First-principles data

Ba2Mg3Sb2O2 (I4/mmm, #139)
functional: rMS-RPBEl
harmonic mean of the directional hole effective masses: 0.363 m_0

FeO (C2/c)
functional: PBEsol+DMFT at 600 K
magnetic-ion share of the DOS at whichever edge of that gap has the smaller share: 0.00 %

NaZn2 (Fd-3m, #227)
functional: DFT (r2SCAN)
net spin moment: 0.0 μ_B/atom

SrScPd2 (P4/mmm, #123)
functional: DFT (r2SCAN)
density of electronic states at εF: 0.58 per eV per atom

CsY(SO4)2 (P-3, #147)
functional: DFT (r2SCAN)
energy separation between the two highest valence bands: 0.00 eV

CsRb2InCl6 (R3, #146)
functional: DFT (r2SCAN)
lowest optical-branch frequency at the BZ center (negative for an imaginary mode): 38.86 1/cm

Ba2TmCu3O6 (P4/mmm), (101) surface, ending in CuO over Ba
functional: DFT (r2SCAN)
surface energy: 1.1 J/m²

TiV3Se8 (R-3m, #166)
functional: r2SCAN+rVV10
K0: 38 GPa

C4H7I2NS2 (Cc, #9)
functional: r2SCAN+rVV10
calculated direct gap Eg,dir with spin-orbit coupling included: 2.31 eV

MgGa2SnN4 (Pmn21)
functional: DFT (r2SCAN)
mean atomic volume: 13 Å³ per atom

Rb2SiS3 (C2/m, #12)
functional: r2SCAN+rVV10
pressure derivative of the band gap: 7.9 meV/GPa
calculated volumetric deformation potential of the energy gap: -0.16 eV
calculated slope of the minimum direct gap vs. ln(V/V0): -0.65 eV
modulus of hydrostatic compression: 20.6 GPa

LiGeSe2 (P-1, #2)
functional: DFT (r2SCAN)
ρ: 4.14 g/cc
energy relative to competing phases: -3 meV atom⁻¹
E_coh per atom: 3.37 eV/atom
expt.: LiGeSe2 (triclinic): density = 4.255 g/cm³ (calculated from lattice parameters, X-ray)

PbZn2(BO3)2 (Pccn, #56)
functional: DFT (r2SCAN)
first-neighbor distance r(B–O): 1.37 Å
first-neighbor distance r(Zn–O): 1.94 Å
first-neighbor distance r(Pb–O): 2.29 Å

ScOBr on Mo0.25W0.75Se2
functional: r2SCAN+rVV10 with HSE06 band edges
ΔEc (ScOBr relative to Mo0.25W0.75Se2): 0.278 eV

LaInAs (P4/nmm, #129)
functional: r2SCAN+rVV10
formation energy per atom: -1.2 eV/atom

Ba2ZnSi2O7 (C2/c, #15)
functional: DFT (r2SCAN)
mean force-constant self-term for Ba: 99 N/m
mean force-constant self-term for Zn: 191 N/m
mean force-constant self-term for Si: 732 N/m
mean force-constant self-term for O: 280 N/m

HfNb2C2 (Immm, #71), F_i center
functional: DFT (r2SCAN)
binding energy for single-F insertion: 3.33 eV
excess volume of the cell with one added F atom over the pristine cell: 3.3 Å^3
change in total magnetic moment of the cell on adding one F atom: 0.00 μ_B

La3AlGe3 (Imm2)
functional: DFT (r2SCAN)
mean atomic volume: 26 Å³ per atom

Fe6Co4PdNi (P2/m, #10), neutral N_i center, 24-atom cell
functional: hybrid DFT (HSE06)
net spin magnetization integrated over the cell: 55.29 μ_B
maximum local spin moment: 3.382 μ_B

RbPbIO6 (P6_322, #182), (10-12) surface plane, terminated by O over O, from the bulk band edges
functional: DFT (r2SCAN)
CBM depth below vacuum: 5.2 eV

Nd3N2SeBr (Pnma, #62)
functional: r2SCAN+rVV10
mh* (∥ b): 0.86 m_0
c-axis hole effective mass: 7.1 m_0
m*h,a: 7.7 m_0

Ba6PtAu5 (Cmmm, #65)
functional: DFT (r2SCAN)
plasma frequency ωp: 4.54 eV
vF,rms: 5.76 ×10⁵ m/s
ρ·λ: 14.8 ×10⁻¹⁶ Ω m²
minimum plasma frequency: 4.41 eV
maximum Drude plasma frequency: 4.65 eV
resistivity scaling figure of merit ρλ for the best axis: 14.1 ×10⁻¹⁶ Ω m²

La5Si2Te2 (Cmce)
functional: r2SCAN+rVV10
Vzz(Si): 3.02 ×10²¹ V/m²
EFG asymmetry parameter η at the Si site: 0.05
Vzz(Te): 1.41 ×10²¹ V/m²
EFG asymmetry parameter η at the Te site: 0.29

diamond-cubic C, Be_i diffusion, doubly positive
functional: CCSD(T) embedded in RPA+
migration energy barrier for 3D percolation: 1.41 eV

FeNiRh4In2 (P4/mmm, #123)
functional: DFT (r2SCAN)
indium 5s occupation number per atom: 1.1
indium 5p occupation number per atom: 2.2

MgInAl (C2/m)
functional: DFT (r2SCAN)
real relative permittivity (n² − k²) at 633 nm: -39
absorptive part ε2 of the complex permittivity for 633 nm light: 19

BaNd2Cr2O7 (I4/mmm, #139)
functional: DFT (r2SCAN)
remark: 4f moments left out
largest atom-resolved magnetic moment: 2.31 μ_B
saturation magnetization: 0.00 T
magnetic energy difference ΔE = E_other − EFM (lowest-energy other order): -102 meV per magnetic atom

(H3O)SbF6 (I2_13, #199)
functional: DFT (r2SCAN)
non-SOC r2SCAN band gap: 5.95 eV

BiNbO4 (P2/c, #13)
functional: r2SCAN+rVV10
calculated VBM–CBM gap: 2.5 eV
expt.: BiNbO4 (phase not stated): band gap = 2.6 eV

BaTe2 (Pnma, #62), p-type conduction
functional: HSE06+SOC
Seebeck coefficient at 300 K and a carrier concentration of 1e+18 cm⁻³: 556 uV/K
Seebeck coefficient at 300 K and a carrier concentration of 1e+19 cm⁻³: 359 uV/K
Seebeck coefficient at 300 K and a carrier concentration of 1e+20 cm⁻³: 176 uV/K
Seebeck coefficient at 300 K and a carrier concentration of 1e+21 cm⁻³: 40 uV/K

Ge2TiCl7F (Cm, #8)
functional: r2SCAN+rVV10
formation energy per atom: -1.5 eV/atom

Ga3Al2As2Sb3 (R3m, #160)
functional: r2SCAN+D3(BJ)
formation energy per atom: -0.3 eV/atom